Computed values

With r2SCAN+rVV10, we obtain for Y7O7Te2Cl2F (R3m) a volume of 18 Å³/atom.

Calculations on CdIn2GeSbAs3 (Cm) (ε_[010] = -0.75%, uniaxial) with HSE06 yield a theoretical smallest direct gap of 0.309 eV.

Calculations on LiBa2Rh (R3m) with r2SCAN+rVV10 yield a bulk modulus of 17 GPa.

With r2SCAN+rVV10 with HSE06 band edges, we obtain for a vacant Mg site (Va_Mg) in ordered Mg0.2Cd0.8S (R3m) (remark: further charges may be stable) a transition level above valence band (-1/-2) of 1.30 eV and a transition level below conduction band (-1/-2) of 1.09 eV.

Calculations on GeO2N (Pm) with r2SCAN+rVV10 and r2SCAN yield a strongest infrared line of 824 cm-1, a strongest infrared line's intensity of 367 km/mol, a total infrared intensity of 1509 km/mol and a highest polar longitudinal frequency of 2409 cm-1.

With r2SCAN, we obtain for W2Zn9Ga3 (P-3m1) a colour CIELAB (L*) of 70, a colour CIELAB (a*) of 1, a colour CIELAB (b*) of -6 and a colour CIELAB (C*) of 6.

Calculations on PtIrO4 (Cmmm) with r2SCAN yield a net moment of 0.0 μB/atom.

Calculations on MgZr5Al3 (P63/mcm) with r2SCAN yield a mean Bader basin volume (Mg) of 7.3 Å³, a mean Bader basin volume (Zr) of 19.0 Å³ and a mean Bader basin volume (Al) of 26.1 Å³.

Calculations on C12H14BN (P1) with r2SCAN+D4 yield a density of 1.17 g/cm³ and an energy above competing phases of 301 meV/atom.

With r2SCAN, we obtain for PuHSe (P-6m2) a sizes of spin moments (with spin-orbit coupling, Pu) of 4.10 μB and a net spin moment (with spin-orbit coupling) of 4.83 μB per formula unit.

With r2SCAN+rVV10 with HSE06 band edges, we obtain for a vacant S site (Va_S) in YGaS3 (Ama2) (4b (0.25 0.07 0.71), allowed μi giving the lowest defect E_form) a formation energy with Fermi level at valence band top (charge +2) of -1.15 eV, a formation energy with Fermi level at valence band top (charge +1) of 0.72 eV, a formation energy with Fermi level at valence band top (charge 0) of 2.34 eV, a formation energy with Fermi level at valence band top (charge -1) of 4.55 eV and a formation energy with Fermi level at valence band top (charge -2) of 6.91 eV.

With r2SCAN+U, we obtain for CaCu3Mn3RuO12 (R-3) a site moments (Cu) of -0.53 μB, a site moments (Mn) of 2.93 μB and a site moments (Ru) of 1.24 μB.

With r2SCAN, we obtain for V2CuGa (P4/mmm) a unscreened plasma energy of free electrons of 3.95 eV, a least unscreened plasma energy over polarisations of 3.38 eV, a lowest plasmon of 16.65 eV, a sunlight absorbed by an opaque piece of 47 %, a daylight through a 10 nm film of 17 % and a width of hyperbolic range of 0.00 eV.

Calculations on CsCrCl3 (C2/c) with r2SCAN+U+rVV10 yield a net moment of 0.0 μB/atom.

With r2SCAN+rVV10, we obtain for FeRh3Bi12 (R-3) a density of 10.64 g/cm³, an energy above competing phases of 72 meV/atom, a cohesive energy of 3.37 eV/atom and a states at Fermi level of 0.17 per eV per atom.

Calculations on a two-dimensional structure of Bi2Sb4S4Te5 (Cm) (1 monolayer) with rVV10 yield a cleavage energy of 0.4 J/m2.

Calculations on ZrGaSi (Cmcm) with r2SCAN yield an electrons per atom (filled shells, Si 3p) of 2.7 and a band centre from the Fermi level (filled shells, Si 3p) of -3.43 eV.

With HSEsol, we obtain for Mg2AlTaO6 (Fm-3m) a theoretical band gap of 3.0 eV.

With r2SCAN, we obtain for SrRh12Si6 (R-3m) an interband ε2 (3 eV) of 12 and an interband ε2 (5 eV) of 6.7.

With r2SCAN, we obtain for the (112) surface of CaAg4Al8Si (P4mm) a surface energy of 1.1 J/m2.

With r2SCAN, we obtain for Ba4In3Sn (Pmm2) a bulk modulus of 25 GPa.

With r2SCAN, we obtain for Dy2Cu(SO4)2(TeO3)2 (P-1) (temp. 300 K) a cubic forces at classical thermal displacements percent of harmonic of 13, a four phonon percent of heat carrying phonons scattering of 15 and a tunnelling percent of conductivity of 12.

Calculations on Y3Pd2Sn4 (C2/m) with r2SCAN yield a colour CIELAB (L*) of 74, a colour CIELAB (a*) of 1, a colour CIELAB (b*) of -1 and a colour CIELAB (C*) of 1.

With r2SCAN, we obtain for NaTmS2 (R-3m) (temp. 300 K) a lattice thermal conductivity (a) of 5.6 W/(m K), a lattice thermal conductivity (b) of 5.6 W/(m K) and a lattice thermal conductivity (c) of 2.3 W/(m K).

With r2SCAN, we obtain for a dilute Ge impurity in Ni7GeSi16 (Fm-3m) (remark: with the Ge on Si) a heat of solution of the dopant of 0.44 eV, a heat of solution of the dopant at saturation of 0.44 eV, a change of volume by one atom of the dopant of 3.5 Å³ and a binding energy of the dopant with a vacancy of 0.15 eV.

Calculations on Sn3As4 (P-43m) (P = 1 GPa) with MACE-MPA-0+D3(BJ) (machine-learned potential) yield a lowest optical phonon at the zone centre (negative if imaginary) of 49.49 cm⁻¹.

With r2SCAN, we obtain for RhIrGe2 (P2_1/m) a permittivity at 633 nm (ε1) of 8.6 and a permittivity at 633 nm (ε2) of 16.

With r2SCAN+rVV10, we obtain for TlBr3 (C2/m) an energy of formation of -0.6 eV/atom. In the lab, TlBr3 (phase not stated) shows a formation enthalpy of -59 kcal/mol, or -0.64 eV/atom (298 K).

Calculations on antisite Mg on the Zn sublattice (Mg_Zn) in ordered Mg0.75Zn0.25Te (P-43m) (growth conditions giving the lowest defect formation energy) with r2SCAN+rVV10 with HSE06 band edges (remark: Its formation energy is below zero at every Fermi level, so either the crystal takes up this defect in bulk, or a competing phase that would limit it isn't listed) yield a formation energy with Fermi level at valence band top (charge 0) of -0.11 eV.

With PBEsol, we obtain for NbNiSi (Imma) a phonon-limited resistivity at 300 K of 26 μΩ cm.

With r2SCAN, we obtain for Na2CuV2O4F6·2H2O (P2_1/c) a nearest neighbours (O–H) of 0.98 Å, a nearest neighbours (V–O) of 1.60 Å, a nearest neighbours (V–F) of 1.86 Å, a nearest neighbours (Cu–O) of 1.93 Å and a nearest neighbours (Na–F) of 2.24 Å.

Calculations on Ga substituting for Ti (Ga_Ti) in non-crystalline O-Sr-Ti (20 at.% Sr and 20 at.% Ti, balance O) with HSE06 (remark: this method missed its lab check; a learned potential made the glass) yield a standard deviation over sites of the vertical level above valence band (charge 0 to -1) of 0.22 eV.